Computed values

hexagonal Ca9CdSiAs10 (space group P-6) by r2SCAN+rVV10 -> magnetic moment 2.01 μB per formula unit
BaPa2O6 (space group I4/mmm) by r2SCAN -> net magnetic moment 0.00 μB per formula unit
monoclinic InGaAlVAs4 (space group Pm) by HSE06 (remark: another spin order may be lower) -> total spin moment 2.0 μB per formula unit
cubic intermetallic MgTiFe4 (space group F-43m) by LDA -> total magnetic moment 4.71 μB/formula unit
orthorhombic hafnium zirconium cobalt hydride (HfZrCo2H6) (space group Amm2) by r2SCAN -> total spin moment 0.00 μB per formula unit
LuBeF5 (space group Pnma) by r2SCAN -> magnetic moment 0.00 μB/formula unit
monoclinic HgGa2Te2Br4 (space group P2/m) by r2SCAN+rVV10 -> net magnetic moment 0.00 μB per formula unit
hexagonal Ce2HS2F (space group P-6m2) by r2SCAN -> magnetic moment per formula unit 2.00 μB